DFT results

crystal, symmetry, functional, result
Fe1 Ga1 In1 O4, "Imma, no. 74", r2SCAN+U shifted to the HSE06 gap, "calculated absorption onset relative to the band gap 1.82 eV; direct absorption onset at α = 10 μm⁻¹ 4.12 eV; linear absorption coefficient (direct transitions, 589 nm) 0.48 per μm; ideal solar cell efficiency η (thickness L = 0.5 μm, direct absorption) 8.8 %"
Au1 Cs1, "Cmcm, no. 63", r2SCAN shifted to the HSE06 gap + spin-orbit coupling, "calculated absorption onset relative to the band gap 0.21 eV; ideal solar cell efficiency η (thickness L = 0.5 μm, direct absorption) 6.9 %"
Ba4As2BrCl, P2/m, r2SCAN+rVV10 shifted to the HSE06 gap, "calculated absorption onset relative to the band gap 0.04 eV; direct absorption onset at α = 10 μm⁻¹ 2.44 eV; linear absorption coefficient (direct transitions, 589 nm) 7.6 per μm; ideal solar cell efficiency η (thickness L = 0.5 μm, direct absorption) 27.4 %"
Cd4GeSe6, Cc, r2SCAN+rVV10 shifted to the HSE06 gap, "calculated absorption onset relative to the band gap 0.19 eV; direct absorption onset at α = 10 μm⁻¹ 3.11 eV; linear absorption coefficient (direct transitions, 589 nm) 2.5 per μm; ideal solar cell efficiency η (thickness L = 0.5 μm, direct absorption) 23.3 %"
Ga2SbTe4, P4/nnc, r2SCAN+rVV10 shifted to the HSE06 gap, "calculated absorption onset relative to the band gap 0.27 eV; direct absorption onset at α = 10 μm⁻¹ 2.02 eV; linear absorption coefficient (direct transitions, 589 nm) 13 per μm; ideal solar cell efficiency η (thickness L = 0.5 μm, direct absorption) 24.7 %"
Cu2 Eu1 F2 S2 Sr1, "P4mm, no. 99", r2SCAN shifted to the HSE06 gap, "calculated absorption onset relative to the band gap 0.48 eV; direct absorption onset at α = 10 μm⁻¹ 3.18 eV; linear absorption coefficient (direct transitions, 589 nm) 0.00 per μm; ideal solar cell efficiency η (thickness L = 0.5 μm, direct absorption) 9.3 %"
C17H15ClN2O5, "P-1, no. 2", r2SCAN+rVV10 shifted to the HSE06 gap, "calculated absorption onset relative to the band gap 0.01 eV; direct absorption onset at α = 10 μm⁻¹ 3.35 eV; linear absorption coefficient (direct transitions, 589 nm) 0.00 per μm; ideal solar cell efficiency η (thickness L = 0.5 μm, direct absorption) 6.8 %"
Li3 Pu1 Se6 Y2, "C2/m, no. 12", r2SCAN shifted to the HSE06 gap, "calculated absorption onset relative to the band gap 0.38 eV; direct absorption onset at α = 10 μm⁻¹ 3.64 eV; linear absorption coefficient (direct transitions, 589 nm) 0.00 per μm; ideal solar cell efficiency η (thickness L = 0.5 μm, direct absorption) 6.9 %"